Simulation summary

crystal & symmetry & theory & result & experimental value \\
\hline
ZnIn₅O₈ (zinc indium oxide) & No. 216 & a learned potential, quasi-harmonic to first order, at constant pressure, without any electrons' part, on a structure that the potential relaxed and DFT didn't & molar heat capacity Cp at room temperature using a machine-learning force field 288 J/(mol K) & - \\
SnRuSe (tin ruthenium selenide) & No. 14 & r²SCAN & formation energy relative to the convex hull 88 meV/atom; energy of cohesion 4.28 eV atom⁻¹; density of states at the Fermi energy 0.69 per eV per atom; bare linear specific-heat coefficient γb 4.86 mJ/(mol K²); crystallographic density Dx 8.13 g cm⁻³; spin-orbit-corrected formation energy per atom -0.254 eV atom⁻¹ & - \\
Ba2PtAu & Amm2 & r2SCAN, harmonic & vib. entropy (298 K, r2SCAN) 220.4 J/(mol K); frequency of the top phonon branch at Γ at the r2SCAN level, ignoring LO-TO splitting 106 cm-1; frequency of the most unstable phonon mode from r2SCAN (negative, or 0 if all modes are stable) 0 cm-1; r2SCAN frequency of the lowest optical mode at Γ (negative values denote imaginary frequencies) 46 cm-1; mode-averaged phonon frequency ω_avg from the r2SCAN meta-GGA 66 cm-1; zero-point energy EZP from r2SCAN phonons 12.4 meV/atom & - \\
zinc-blende MgSe & F-43m & r2SCAN+rVV10 & phonon entropy at 50 K 8.0 J/(mol K); phonon entropy at 100 K 22.2 J/(mol K); phonon entropy at 200 K 46.8 J/(mol K); phonon entropy at 298 K 64.2 J/(mol K); phonon entropy at 600 K 97.4 J/(mol K); phonon entropy at 1000 K 122.6 J/(mol K) & MgSe (phase not stated): standard entropy 62.8 J/(mol K) (298 K) \\
Cs₄LiCa₃Br₁₂ (cesium lithium calcium bromide) & No. 229 & r2SCAN+rVV10 & formation energy relative to the convex hull 48 meV/atom; energy of cohesion 3.49 eV atom⁻¹; density of states at the Fermi energy 0.65 per eV per atom; bare linear specific-heat coefficient γb 30.8 mJ/(mol K²); crystallographic density Dx 3.85 g cm⁻³ & - \\
Sr₅(AsO₄)₃F apatite & - & r²SCAN & phonon entropy at 50 K 48 J/(mol K); phonon entropy at 100 K 158 J/(mol K); phonon entropy at 200 K 355 J/(mol K); phonon entropy at 298 K 504 J/(mol K); phonon entropy at 600 K 819 J/(mol K); phonon entropy at 1000 K 1075 J/(mol K) & - \\
CaIn2O4 & Pnma & r²SCAN & phonon entropy at 50 K 8.4 J/(mol K); phonon entropy at 100 K 35.0 J/(mol K); phonon entropy at 200 K 96.6 J/(mol K); phonon entropy at 298 K 149.1 J/(mol K); phonon entropy at 600 K 257.6 J/(mol K); phonon entropy at 1000 K 343.7 J/(mol K) & - \\
Co2Pt4Ni3 & C2/m & PBEsol+DMFT & electronic specific-heat coefficient γ 162.09 mJ/(mol K²) & - \\